Calculations on TiAg₃F₉ (space group Cc, no. 9) with r2SCAN yield a Bader partial charge averaged over Ag sites of 1.15 e, a Bader partial charge averaged over Ti sites of 2.54 e and a Bader partial charge averaged over F sites of -0.67 e. Calculations on Ni3ZnN (space group Pm-3m) with r2SCAN yield a ⟨V_Bader⟩(Ni) of 10.6 Å3, a ⟨V_Bader⟩(Zn) of 12.3 Å3 and a ⟨V_Bader⟩(N) of 7.6 Å3. With r2SCAN, we obtain for Al₃Hf₂Ge₂ (space group C2/m, no. 12) a Hf 5d partial density of states at the Fermi level per eV per Hf atom of 0.71, an Al 3p partial density of states at the Fermi level per eV per Al atom of 0.19, a Ge 4s partial density of states at the Fermi level per eV per Ge atom of 0.042 and a Ge 4p partial density of states at the Fermi level per eV per Ge atom of 0.17. Calculations on a (110)-oriented surface of AlIrFeNb (space group F4̄3m, no. 216) (8.6 Å film) with r2SCAN+rVV10 yield an electronic DOS in a window of about ±0.2 eV centered on the Fermi energy of 0.647 states/eV per atom, a spin polarization around the Fermi energy of -19.27 % and a largest atomic spin magnetic moment of 2.641 μB. Calculations on LaRhPt (space group Imma) with r2SCAN yield an optical absorption per unit volume of a small spherical particle in water between 400 and 700 nm of 13 μm²/μm³ and an optical absorption per unit volume of a small spherical particle in water between 700 and 1350 nm of 3.1 μm²/μm³. Calculations on TiCs₂F₆ (space group P3̄m1, no. 164) with DD-r2SCANH yield a theoretical Eg^dir of 10.09 eV. Calculations on SrNi2Si2N (space group I4/mmm) (+3% uniaxial strain along [100], other dimensions held) with HSE06 yield a lowest zone-center optical phonon frequency (negative if imaginary) of 132.2 cm⁻¹. With r2SCAN+rVV10, we obtain for Ni2CuAl (space group Fm-3m) a mean atomic volume of 11.2 Å³ per atom.